[r2SCAN] Ga7AlP8 (space group F-43m): average total dielectric constant (electronic + ionic) = 11.2, mean polar optical phonon energy = 50 meV, mean energy of the phonon modes ⟨E_ph⟩ = 32 meV